Calculated properties

Q: What does r²SCAN and r²SCAN+rVV10 give for W3MoSe6S2 (space group P3m1, no. 156)?
A: The maximum Pockels coefficient r_max is 0.24 pm/V, the largest product of the cubed refractive index and the Pockels coefficient is 13.2 pm/V and the maximum n³r/ε with ε along the applied field is 0.92 pm/V.

Task: estimate the DFT (r2SCAN) result for TaMoPt6 (space group Pmm2, no. 25).
Answer: ρλ figure of merit along the worst transport axis 54.2 ×10⁻¹⁶ Ω m²

Task: estimate the r²SCAN+rVV10 result for Rb3Ce2AcSe6 (space group C2/m, no. 12).
Answer: energy above the convex hull 3 meV/atom, energy of cohesion 4.64 eV/atom, calculated density 5.05 g/cm^3 and heat of formation with spin-orbit effects included -2.036 eV/atom

Q: What does DFT (r2SCAN) give for MgTiF6 (space group R-3, no. 148)?
A: The volume per atom is 13 Å3/atom.